r2SCAN+rVV10 predicts that BiInS2 in Cmcm has a volume of the conventional unit cell (16 atoms) of 403.7 Å³ and a volume per atom of 25.23 Å³. HSE predicts that Ba3FeSn2O9 in P-3m1 has a cell volume of 201.9 Å³ and a number of formula units Z of 1. r²SCAN gives aluminum (Al) in Cmcm a cell volume V of 68.95 Å³, a number of atoms in the cell of 4 and a volume per atom of 17.24 Å³. HSE12 gives the V-Mo compound VMo3 in P4/mmm a conventional cell volume (4 atoms) of 58.91 Å³ and a volume per atom of 14.73 Å³. r²SCAN gives the V-W-Mo compound V6W3Mo in P2_1/m a conventional cell volume of 284.6 Å³ and a number of atoms in the cell of 20. GGA-PBEsol gives La2PdZnAs2O2 in P-4m2 a unit cell volume of 144.7 Å³, a number of atoms in the cell of 8 and a volume per atom of 18.09 Å³. PET-MAD-S 1.6 (machine-learned potential) gives Hg2SiTe4 in I-42m a unit cell volume of 487.0 Å³ and a number of formula units Z of 2. HISS predicts that Zr3In in Pmmm has a volume of the conventional unit cell (Z = 1) of 90.91 Å³. TM gives the Li-V-Pt compound LiVPt2 in P4/mmm a volume of the unit cell of 52.96 Å³ and a number of atoms in the cell of 4. HSE predicts that Li9Fe6V(PO4)8 in Pm has a unit cell volume of 575.7 Å³ and a number of atoms in the cell of 56. MACE-MPA-0 (machine-learned potential) gives lithium scandate (LiScO2) in P6_3/mmc a cell volume (Z = 2) of 102.6 Å³. r²SCAN gives yttrium monophosphide (YP) in Fm-3m a volume of the unit cell (Z = 4) of 183.5 Å³ and a volume per atom of 22.94 Å³. GGA-PBE predicts that the La-Sn compound La3Sn7 in Cmmm has a unit cell volume of 576.6 Å³, a number of atoms in the cell of 20 and a volume per atom of 28.83 Å³. vdW-DF-cx predicts that 3C-silicon carbide has a conventional cell volume of 83.37 Å³ and a number of formula units Z of 4. HSE predicts that the Nb-Pt compound NbPt in P4/mmm has a volume of the unit cell (2 atoms) of 31.93 Å³. r2SCAN+SOC gives LaAgSeS in P3m1 a volume of the unit cell of 327.4 Å³ and a number of formula units Z of 3. GGA-PBEsol gives CuAgHgSnSe2Te2 in C2 a unit cell volume of 453.3 Å³, a number of atoms in the cell of 16 and a volume per atom of 28.33 Å³. GGA-PBEsol gives La2YMn4Sn4 in Immm (remark: not the ground state) a unit cell volume of 487.2 Å³ and a number of atoms in the cell of 22. r²SCAN predicts that the Ca-Zn compound Ca3Zn in Cmcm has a unit cell volume of 549.0 Å³, a number of formula units Z of 4 and a volume per atom of 34.31 Å³. r²SCAN predicts that Zr4CoN2 in Cmcm has a volume of the conventional unit cell (Z = 4) of 420.6 Å³. PBE+D4 gives the Li-Mg-Ag compound LiMg2Ag3 in P-3m1 a conventional cell volume of 104.6 Å³, a number of atoms in the cell of 6 and a volume per atom of 17.43 Å³. r²SCAN gives AuO2 in P42/mnm a conventional cell volume (Z = 2) of 70.86 Å³ and a volume per atom of 11.81 Å³. r2SCAN+D4 gives AlC2N3Te in Pmmn a unit cell volume of 268.1 Å³ and a number of formula units Z of 2. SevenNet-l3i5 (machine-learned potential) predicts that Y9Al3SO2 in P-3m1 has a unit cell volume of 335.5 Å³ and a number of atoms in the cell of 15. PET-MAD-S 1.6 (machine-learned potential) predicts that Na2AuClBr2 in P3m1 has a conventional cell volume of 147.9 Å³ and a number of formula units Z of 1. MACE-MPA-0 (machine-learned potential) gives Li2GaBO4 in I-4 a volume of the unit cell (Z = 2) of 148.3 Å³ and a volume per atom of 9.266 Å³. PBE+U predicts that Eu3CoSi2Ge in C2/m has a cell volume V (28 atoms) of 662.8 Å³. GGA-PBEsol predicts that the Ba-Al-Zn compound Ba12Al2Zn in I4/m has a conventional cell volume (Z = 2) of 1413 Å³. HSE06+D3 gives arsenic(III) sulfide (As2S3) in P2_1/c a unit-cell volume of 435.6 Å³ and a number of atoms in the cell of 20. r2SCAN+rVV10 predicts that C10H10O2 in P-1 has a cell volume V of 394.2 Å³ and a number of atoms in the cell of 44. GGA-PBE gives SmRu2 in P63/mmc a cell volume of 220.6 Å³, a number of atoms in the cell of 12 and a volume per atom of 18.38 Å³. PET-OMAD-S (machine-learned potential) predicts that the silver cadmium mercury bromide Ag4CdHgBr8 in Amm2 has a unit cell volume of 868.0 Å³ and a number of formula units Z of 2.